Computed values

According to HSE06, USrBa2O6 [P21/c] (carriers: electrons) (remark: or more) has an electron mass in HSE06 without spin-orbit coupling, in the lightest direction of 50 mₑ and an electron mass in HSE06 without spin-orbit coupling, in the heaviest direction of 50 mₑ.